r2SCAN+rVV10 with HSE06 band edges gives F on Se's site in RbBSe3 in P21/c (site 4e at 0.04 0.69 0.86) a donor level (+1/0) above E_v of 0.91 eV, a donor level (+1/0) below E_c of 1.59 eV, an acceptor level (0/-1) above E_v of 0.92 eV and an acceptor level (0/-1) below E_c of 1.58 eV.
r2SCAN with HSE06 band edges gives an antimony dopant on a tin site (Sb_Sn) in copper zinc tin sulphide in I-42m, no. 121 a donor level (+1/0) above E_v of 0.61 eV, a donor level (+1/0) below E_c of 0.55 eV, an acceptor level (0/-1) above E_v of 1.13 eV and an acceptor level (0/-1) below E_c of 0.03 eV.
r2SCAN+rVV10 with HSE06 band edges gives Cl on O's site in C6H5K2NaO7 in P-1 (site 2i at 0.41 0.09 0.2) a donor level (+1/0) above E_v of 2.98 eV, a donor level (+1/0) below E_c of 3.26 eV, an acceptor level (0/-1) above E_v of 4.11 eV and an acceptor level (0/-1) below E_c of 2.13 eV.
HSE06 predicts that antisite yttrium on the titanium sublattice (Y_Ti) in orthorhombic Y2TiO5 in Pnma, no. 62 has an acceptor level (0/-1) above E_v of 0.87 eV and an acceptor level (0/-1) below E_c of 4.31 eV.
r2SCAN with HSE06 band edges predicts that interstitial oxygen (O_i) in Sm2CoScO6 in P21/c, no. 14 (remark: further charges may be stable; 4f levels left out) has a transition level (0/-2) above E_v of 3.09 eV and a transition level (0/-2) below E_c of 1.21 eV.
HSE06 gives antisite calcium on the thulium sublattice (Ca_Tm) in LiCaTmF6 in P42nm, no. 102 (remark: further charges may be stable; 4f levels left out) an acceptor level (0/-1) above E_v of 1.01 eV and an acceptor level (0/-1) below E_c of 8.25 eV.
PBE0 predicts that Al on Hf's site next to Si on Hf's site in monoclinic HfO2 in P21/c (remark: some electrons of Al_Hf–Si_Hf(-3) may be the host's own) has a transition level (-1/-3) above E_v of 5.64 eV.
r2SCAN with HSE06 band edges gives La on Y's site in A-type Y2O3 in P-3m1 an acceptor level (0/-1) above E_v of 5.47 eV, an acceptor level (0/-1) below E_c of 0.27 eV, a double acceptor level (-1/-2) above E_v of 5.52 eV and a double acceptor level (-1/-2) below E_c of 0.22 eV.
r2SCAN with HSE06 band edges gives a nitrogen dopant on an oxygen site (N_O) in La2Cu2O2TeS in P4mm, no. 99 an acceptor level (0/-1) above E_v of 0.03 eV and an acceptor level (0/-1) below E_c of 2.27 eV.
DD-RSH-CAM gives C on O's site in Zn3O(SO4)2 in P21/m (site 2e at 0.63 0.25 0.26) a double acceptor level (-1/-2) above E_v of 6.39 eV and a double acceptor level (-1/-2) below E_c of 1.96 eV.
HSE06 predicts that a cerium dopant on a lutetium site (Ce_Lu) in BaLu2O4 in Pnma, no. 62 (4c site (0.07, 0.25, 0.39)) (remark: further charges may be stable) has a donor level (+1/0) above E_v of 2.80 eV and a donor level (+1/0) below E_c of 1.92 eV.
r2SCAN with HSE06 band edges gives a nitrogen dopant on a sulfur site (N_S) in ordered MgSe0.8S0.2 in Immm, no. 71 (remark: further charges may be stable) an acceptor level (0/-1) above E_v of 0.16 eV and an acceptor level (0/-1) below E_c of 2.53 eV.